CuNbO3 in #14, magnesium atom occupying a copper lattice site (Mg(Cu)), Δμ at the growth limit of lowest defect ΔHf | r2SCAN with HSE06 band edges (remark: further charges may be stable) | defect formation energy of the 0 charge state for EF at the valence band edge 1.31 eV
Ga3AlO6 in #148, silicon atom occupying an aluminum lattice site (Si(Al)), Δμ at the growth limit of lowest defect ΔHf | r2SCAN with HSE06 band edges (remark: further charges may be stable) | defect formation energy of the +1 charge state for EF at the valence band edge -2.64 eV | defect formation energy of the 0 charge state for EF at the valence band edge 2.61 eV
CaZr2TeO8 in Cmmm, F on O's site, site 4i at 0 0.32 0, in the growth that favours it most | r2SCAN with HSE06 band edges | defect formation energy of the +1 charge state for EF at the valence band edge -1.79 eV | defect formation energy of the -1 charge state for EF at the valence band edge 4.72 eV
ferroelectric LiNbO3 in R3c, Zn on Li's site, in the growth that favours it most | r2SCAN with HSE06 band edges (remark: further charges may be stable) | defect formation energy of the +1 charge state for EF at the valence band edge -3.65 eV
Ag3BiCd2O6 in #12, tin atom occupying a bismuth lattice site (Sn(Bi)), chemical potentials set by the host's decomposition products | r2SCAN with HSE06 band edges | defect formation energy of the 0 charge state for EF at the valence band edge 1.31 eV | defect formation energy of the -1 charge state for EF at the valence band edge 1.57 eV
Sr3Co(CN)3 in #176, silicon atom occupying a nitrogen lattice site (Si(N)), Δμ at the growth limit of lowest defect ΔHf | r2SCAN with HSE06 band edges (remark: further charges may be stable) | defect formation energy of the 0 charge state for EF at the valence band edge 2.87 eV | defect formation energy of the -1 charge state for EF at the valence band edge 3.68 eV
Zn2SnO4 in #91, nitrogen atom occupying an oxygen lattice site (N(O)), 8d site (0.26, 0.48, 0.99), growth conditions most favorable to the defect | r2SCAN with HSE06 band edges | defect formation energy of the +1 charge state for EF at the valence band edge 2.13 eV | defect formation energy of the 0 charge state for EF at the valence band edge 2.80 eV | defect formation energy of the -1 charge state for EF at the valence band edge 4.78 eV
CsSnSe3 in #2, antimony atom occupying a selenium lattice site (Sb(Se)), most favourable growth environment for this defect, position 2i, (x, y, z) = (0.19, 0.62, 0.61) | r2SCAN+rVV10 with HSE06 band edges | defect formation energy of the +1 charge state for EF at the valence band edge 0.38 eV | defect formation energy of the 0 charge state for EF at the valence band edge 1.46 eV | defect formation energy of the -1 charge state for EF at the valence band edge 2.93 eV
BaSnS3 in #62, fluorine atom occupying a sulfur lattice site (F(S)), 4c position, (x, y, z) = (0.21, 0.25, 0.79), growth chemical potentials minimizing the defect's E_form | r2SCAN+rVV10 with HSE06 band edges | defect formation energy of the +1 charge state for EF at the valence band edge -0.14 eV | defect formation energy of the -1 charge state for EF at the valence band edge 2.95 eV
Ca5Ge3O11 in P-1, Li on Ca's site, site 2i at 0.07 0.45 0.75, in the growth that favours it most | r2SCAN with HSE06 band edges | defect formation energy of the +1 charge state for EF at the valence band edge 1.29 eV | defect formation energy of the 0 charge state for EF at the valence band edge 1.69 eV | defect formation energy of the -1 charge state for EF at the valence band edge 3.13 eV
BaRh2Si9 in #15, arsenic atom occupying a silicon lattice site (As(Si)), site 4e, (x, y, z) = (0, 0.75, 0.25), μ limit with the lowest defect E_form | r2SCAN with HSE06 band edges (remark: further charges may be stable) | defect formation energy of the +1 charge state for EF at the valence band edge 0.77 eV | defect formation energy of the 0 charge state for EF at the valence band edge 1.10 eV
monoclinic BaSi2O5, hydrogen in an interstitial position (H(i)), Δμ at the growth limit of lowest defect ΔHf | r2SCAN with HSE06 band edges | defect formation energy of the +1 charge state for EF at the valence band edge -2.31 eV | defect formation energy of the -1 charge state for EF at the valence band edge 6.48 eV
2H-WSe2 in P63/mmc, Cr on W's site, in the growth that favours it most | r2SCAN+rVV10 with HSE06 band edges | defect formation energy of the 0 charge state for EF at the valence band edge 0.87 eV | defect formation energy of the -1 charge state for EF at the valence band edge 1.88 eV | defect formation energy of the -2 charge state for EF at the valence band edge 3.51 eV
CaTiTeO6 in #149, chromium atom occupying a titanium lattice site (Cr(Ti)), Δμ at the growth limit of lowest defect ΔHf | r2SCAN with HSE06 band edges | defect formation energy of the +2 charge state for EF at the valence band edge -2.16 eV | defect formation energy of the +1 charge state for EF at the valence band edge -1.47 eV | defect formation energy of the 0 charge state for EF at the valence band edge 0.08 eV | defect formation energy of the -1 charge state for EF at the valence band edge 2.80 eV
Zn3Te2Se in #9, antisite selenium on the tellurium sublattice (Se(Te)), lattice site 4a (0.39 0.25 0.64), growth environment most favourable for its incorporation | r2SCAN+rVV10 with HSE06 band edges | defect formation energy of the 0 charge state for EF at the valence band edge 0.04 eV
InAl3P4 in P-43m, Al vacancy, in the growth that favours it most | r2SCAN with HSE06 band edges | defect formation energy of the +3 charge state for EF at the valence band edge 1.11 eV | defect formation energy of the +2 charge state for EF at the valence band edge 1.83 eV | defect formation energy of the +1 charge state for EF at the valence band edge 2.27 eV | defect formation energy of the 0 charge state for EF at the valence band edge 3.84 eV | defect formation energy of the -1 charge state for EF at the valence band edge 4.74 eV | defect formation energy of the -2 charge state for EF at the valence band edge 6.09 eV
magnesite (MgCO3), thulium atom occupying a magnesium lattice site (Tm(Mg)), Δμ at the growth limit of lowest defect ΔHf | r2SCAN with HSE06 band edges | defect formation energy of the +1 charge state for EF at the valence band edge -2.63 eV | defect formation energy of the 0 charge state for EF at the valence band edge 3.09 eV | defect formation energy of the -1 charge state for EF at the valence band edge 9.06 eV
Cu2ZnIn2S5 in Cm, Cu on Zn's site, in the growth that favours it most | r2SCAN with HSE06 band edges | defect formation energy of the 0 charge state for EF at the valence band edge -0.04 eV | defect formation energy of the -1 charge state for EF at the valence band edge 0.55 eV
Ca2Ge3O8 in C2/m, N on O's site, site 4i at 0.1 0 0.4, in the growth that favours it most | r2SCAN with HSE06 band edges (remark: further charges may be stable) | defect formation energy of the 0 charge state for EF at the valence band edge 3.16 eV | defect formation energy of the -1 charge state for EF at the valence band edge 5.25 eV
PtI3 in C2/c, O on I's site, site 8f at 0.14 0.1 0.12, in equilibrium with the phases into which the crystal would decompose | r2SCAN+rVV10 with HSE06 band edges | defect formation energy of the +1 charge state for EF at the valence band edge 2.49 eV | defect formation energy of the 0 charge state for EF at the valence band edge 1.81 eV | defect formation energy of the -1 charge state for EF at the valence band edge 2.48 eV
KLi2AsSe4 in I-42m, Ba on K's site, in the growth that favours it most | r2SCAN+rVV10 with HSE06 band edges (remark: further charges may be stable) | defect formation energy of the +1 charge state for EF at the valence band edge -0.79 eV | defect formation energy of the 0 charge state for EF at the valence band edge 0.88 eV
ZnAlAsSe in #160, carbon atom occupying an arsenic lattice site (C(As)), Δμ at the growth limit of lowest defect ΔHf | r2SCAN with HSE06 band edges | defect formation energy of the 0 charge state for EF at the valence band edge 2.44 eV | defect formation energy of the -1 charge state for EF at the valence band edge 2.52 eV
Cu2MgSiTe4 in #121, antisite magnesium on the copper sublattice (Mg(Cu)), Δμ at the growth limit of lowest defect ΔHf | r2SCAN+rVV10 with HSE06 band edges (remark: further charges may be stable) | defect formation energy of the +1 charge state for EF at the valence band edge 0.07 eV
Sr3GeO5 in P4/ncc, Ni on Ge's site, in the growth that favours it most | r2SCAN with HSE06 band edges (remark: further charges may be stable) | defect formation energy of the 0 charge state for EF at the valence band edge 0.96 eV | defect formation energy of the -1 charge state for EF at the valence band edge 2.09 eV | defect formation energy of the -2 charge state for EF at the valence band edge 5.13 eV | defect formation energy of the -3 charge state for EF at the valence band edge 9.74 eV | defect formation energy of the -4 charge state for EF at the valence band edge 15.17 eV